Calculated properties

Crystal	Space group	Functional	V/N [Å^3/atom]
MnAlO4	I41md	r2SCAN+U	9.1